formula & space group & case & functional & remark & extinction coefficient k at 589 nm \\
\hline
Pb3CdSe4 & Amm2 & at 1 GPa & TASK & doubtful & 0.115 \\